Simulation summary

Q: What does DFT-r2SCAN give for a self-trapped hole in Cu2SiSe3 [Cc] (remark: no self-trapped carrier was found)?
A: The self-trapping energy is 0.00 eV.

Task: estimate the OFR2 result for Nb2TiMoC4 [I-4m2].
Answer: electronic DOS in a window of about ±0.4 eV centered on the Fermi energy 0.429 states/eV per atom

Task: estimate the r2SCAN+U result for vanadium(III) oxide [C2/c].
Answer: NN V–O separation 1.94 angstrom

Task: estimate the r2SCAN+rVV10 result for Li4Ag2BiSb [P-4m2].
Answer: cell volume per atom 18.5 Å³/atom